Simulation summary

Task: estimate the r²SCAN result for GeHf2NiSi (space group C2/m).
Answer: conventional cell volume 317.4 Å³ and number of formula units Z 4

Task: estimate the r²SCAN result for Li4CdAl3 (space group P-4m2).
Answer: conventional cell volume 130.8 Å³, number of atoms in the cell 8 and volume per atom 16.35 Å³

Task: estimate the PBEsol result for CGe4Si3 (space group Cm).
Answer: conventional cell volume 298.8 Å³ and number of formula units Z 2

Q: What does r2SCANh give for Au2CaO4 (space group I41/a)?
A: The conventional cell volume (28 atoms) is 361.5 Å³.